Computed values

[DFT (r2SCAN)] orthorhombic dinickel silicide, cobalt at an interstitial site (Co_{i}): excess volume of the cell with one added Co atom over the pristine cell = 17.4 Å^3, change in total cell magnetisation on addition of one cobalt atom = 0.77 Bohr magnetons